Computed values

Calculations on tetragonal FeNaS2 (space group I-42d, tetragonal) with DFT-r2SCAN yield a unit cell volume of 363.9 Å³ and a number of formula units Z of 4.
Calculations on orthorhombic Sc4B3Bi (space group Cmme, orthorhombic) with DFT-r2SCAN yield a unit cell volume of 2768 Å³, a number of atoms in the cell of 160 and a volume per atom of 17.30 Å³.
With DFT-PBEsol, we obtain for Ba2HfTiO6 (space group Pmm2) a unit cell volume of 137.0 Å³, a number of atoms in the cell of 10 and a volume per atom of 13.70 Å³.
With rev-vdW-DF2, we obtain for rhombohedral In2Al2As3Bi (space group R3m, rhombohedral) a unit cell volume (hexagonal axes, Z = 3) of 678.6 Å³.